Computed values

Li<sub>8</sub>La<sub>4</sub>TiNb<sub>7</sub>O<sub>28</sub> in Cm by DFT (r2SCAN) => ρ<sub>calc</sub> 5.14 g/cm3, formation energy with respect to competing phases 32 meV per atom, cohesive energy (E<sub>coh</sub>) 6.31 eV/atom, electronic density of states at the Fermi level N(E<sub>F</sub>) 0.09 per eV per atom
Hg<sub>2</sub>Cd<sub>2</sub>S<sub>2</sub>TeSe in P1 by DFT (r2SCAN) => ρ<sub>calc</sub> 6.429 g/cm3, mean nearest-neighbour distance 2.607 Å, length of lattice vector a 7.512 Å, lattice parameter b 7.517 Å, c lattice constant 14.42 Å